Calculated properties

chalcopyrite AgAlS2 (space group I-42d), P on S's site; r²SCAN with HSE06 band edges; FWHM at 300 K of the luminescence from electron capture by a centre of charge 0: 0.28 eV
CaAl2Si2-type As2BaMg2 (space group P-3m1), carbon-for-arsenic substitution (CAs); r²SCAN+rVV10 with HSE06 band edges; FWHM at 300 K of the luminescence from electron capture by a centre of charge 0: 0.34 eV
tetragonal GeO6SbSc (space group P42nm), nitrogen-for-oxygen substitution (NO), site 4c at 0.18 0.18 0.49; r²SCAN with HSE06 band edges; FWHM at 300 K of the luminescence from hole capture by a centre of charge -1: 0.62 eV